DFT results

crystal, symmetry, method, share of polar phonons in the pure crystal's scattering of holes at 600 K [%], ratio of the best axis's peak power factor with holes at 600 K by AMSET to the worst axis's at that doping, peak power factor with holes at 600 K by AMSET along the best axis [μW/(cm K²)], conductivity with 10¹⁹ holes per cm³ at 600 K by AMSET [S/cm], mobility with 10¹⁹ holes per cm³ at 600 K by AMSET [cm²/(V s)]
cubic B2 N4 Sr3, #221, "AMSET without the carriers' screening of phonons (r2SCAN's bands fitted to HSE06's, with spin-orbit coupling)", 99, 1.0, 3.1, 4, 2
orthorhombic As1 Cd1 Sb1 Zn1, #29, "AMSET without the carriers' screening of phonons (r2SCAN's bands fitted to HSE06's, with spin-orbit coupling)", 97, 3.2, 42.2, 163, 102